Simulation summary

HSE06 hybrid DFT run on AgSrO2 in No. 123 finished: unit-cell volume (4 atoms) = 59.39 Å³
rVV10 run on TiAs2O6F2 in P-3m1 finished: unit cell volume (11 atoms) = 155.8 Å³
r2SCAN meta-GGA run on RhTi2 in No. 139 finished: cell volume = 91.20 Å³, number of formula units Z = 2
r2SCAN+rVV10 run on Al5As3Se3 in No. 8 finished: volume of the unit cell = 518.1 Å³, number of formula units Z = 2, volume per atom = 23.55 Å³
r2SCAN meta-GGA run on A15 V3Si in No. 223 finished: cell volume V (Z = 2) = 102.3 Å³
r2SCAN meta-GGA run on AlGaS3 in No. 9 finished: unit cell volume = 438.2 Å³, number of atoms in the cell = 20
HSE06 hybrid DFT run on 4H-SiC in P63mc finished: unit cell volume (8 atoms) = 82.24 Å³, volume per atom = 10.28 Å³
r2SCAN0 run on ZrBaSe3 in No. 140 finished: volume of the conventional unit cell (20 atoms) = 561.9 Å³
MACE-MPA-0 (machine-learned potential) run on FeRuIr6 in Cmmm (remark: not the ground state) finished: cell volume = 226.7 Å³, number of atoms in the cell = 16
DFT-LDA run on Zn2Ca2Sr3Ba5 in No. 44 finished: conventional cell volume = 945.4 Å³, number of atoms in the cell = 24
GGA-PBEsol run on cubic Laves phase Al2Y finished: unit cell volume (24 atoms) = 475.9 Å³
DFT-LDA run on HgCN2 in No. 166 finished: unit cell volume (hexagonal axes) = 161.4 Å³, number of formula units Z = 3
HSE06 hybrid DFT run on Y4Ga3Au in Cm finished: unit cell volume = 387.0 Å³, number of atoms in the cell = 16
r2SCAN meta-GGA run on Pd2Pb15 in I4/m finished: volume of the unit cell (34 atoms) = 1001 Å³
PET-OMAD-S (machine-learned potential) run on Al2Ga3N4Sb in No. 160 finished: unit cell volume (hexagonal axes) = 410.5 Å³, number of formula units Z = 3
r2SCAN meta-GGA run on Rh2Cu5 in C2/c finished: unit cell volume = 343.0 Å³, number of formula units Z = 4, volume per atom = 12.25 Å³